Computed values

B₆Nb₂W (No. 166) was studied in PBEsol+DMFT, where its largest persistent d-electron local moment in the paramagnet equals 0.088 Bohr magnetons, its maximum instantaneous local moment of a d shell equals 1.677 Bohr magnetons and its quasiparticle mass renormalisation equals 1.040. Within r2SCAN, InLiMgMo₃O₁₂ (No. 2) is found to have an O 2p electron count per atom (filled states) of 4.8 and an O 2p-band center vs. VBM (occupied states) of -2.02 eV. Co2(AsO4)(OH) (Pnnm) was studied in HSE06, where its max. abs. magnetic moment per Co atom (within atomic spheres) equals 2.63 Bohr magnetons. Within r2SCAN, Sc4OsCl4 (C2/c) (at 300 K) is found to have a median free path ℓ of the phonons that carry heat of 24 nm, a median heat-carrier speed of 2.6 km s⁻¹ and a median phonon lifetime (heat-carrying modes) of 8.0 ps. Within r2SCAN, In₃NiPd₂Y₃ (No. 189) is found to have a magnitude of the In quadrupole coupling constant of 59.4 MHz and a highest nuclear quadrupole resonance frequency of indium of 9.74 MHz. Free holes in As₂CaSrZn (No. 36) was studied in r²SCAN+SOC (remark: The undoped crystal's own electrons and holes change the coefficient by 10 μV/K or more up to 10¹⁸ per cm³ at 900 K, and the second set's often at heavier doping and lower temperature too. Those values hang on the gap, and on giving electrons and holes the same relaxation time. r2SCAN usually makes a gap too narrow. HSE06 gives these bands a gap of 1.24 eV), where its peak τ-scaled power factor σS²/τ at 300 K under the constraint abs(S) ≥ 100 μV K⁻¹ equals 4.4 ×10¹⁰ W/(m K² s) and its peak τ-scaled power factor σS²/τ at 600 K under the constraint abs(S) ≥ 100 μV K⁻¹ equals 15 ×10¹⁰ W/(m K² s). Within r2SCAN, Ba4ZrO6 (R-3c) is found to have a static dielectric constant of 26.0. orthorhombic BaNi₂P₄ was studied in r2SCAN, where its electron-phonon interaction constant λ_el-ph equals 0.28, its Σλ_ν/λ for the three lowest phonon branches (ν = 1–3) equals 15 %, its T_c equals 0.00 K, its anisotropic superconducting transition temperature equals 0.00 K, its electronic heat capacity coefficient renormalised by electron-phonon coupling equals 5.7 mJ/(K² mol of formula units) and its spin-summed density of states at the Fermi energy equals 0.27 per eV per atom.